First-principles data

Crystal  Space group  Method  Lowest zone-center optical phonon frequency (negative if imaginary) [cm⁻¹]
Mg$_{2}$CdZn$_{2}$Te$_{5}$  R3m  PET-MAD-S 1.6 (machine-learned potential)  19.98